First-principles data

According to HSE12s, HfTiLi2 (space group P4mm) (on the lattice of HfTiAg2) has a computed band gap Eg of 0.00 eV.
At the r2SCAN+rVV10 level, CuRbTe3Th (space group Cmcm) shows a computed band gap Eg of 1.32 eV.
According to DFT-HSE06, Cu2O3Ti (space group Cm) has a computed band gap Eg of 2.34 eV.
At the DFT-r2SCAN level, CuNi3Zr4 (space group Pmm2) shows a computed band gap Eg of 0.00 eV.
At the DFT-PBEsol level, Cu3GeN (space group Pm-3m) shows a computed band gap Eg of 0.00 eV.
At the DFT-HSE06 level, Cl6MnY (space group C2) shows a computed band gap Eg of 1.43 eV.
According to rev-vdW-DF2, ordered Cd0.4Zn0.6Se0.6Te0.2S0.2 (space group Cm) (in the unit cell of Mg2Zn3Se3TeS) has a computed band gap Eg of 0.45 eV.
At the PBE0 level, ordered In0.5Ga0.25Al0.25P0.75As0.25 (space group Cm) (in the unit cell of In2GaAlP3Sb) shows a computed band gap Eg of 2.00 eV.